| Compound | Space group | Method | Magnetic moment per atom [Bohr magnetons per atom] |
|---|---|---|---|
| K3MgTiBr9 | #173 | r²SCAN | 0.0 |
| LiMnAlO4 | Imma | r²SCAN+U | 0.0 |
| ZrRh | #63 | r²SCAN | 0.0 |
| AlSbSiB3N3Te | #143 | r²SCAN+rVV10 | 0.0 |
| Ta2CrB2 | #127 | r²SCAN | 0.0 |
| MnAu4Zn3 | #123 | r²SCAN | 0.5 |
| Pb2AsTe4 | C2/m | r²SCAN+rVV10 | 0.0 |
| SrMg3Ga2 | #12 | r²SCAN | 0.0 |
| Sc3TiCu4 | #123 | SOGGA | 0.1 |
| PbZn15O16 | #8 | B3LYP | 0.0 |
| Fr2FeSe2 | #72 | r²SCAN+rVV10 | 0.8 |
| Tl2CaFe3F12 | #12 | r²SCAN+U | 0.2 |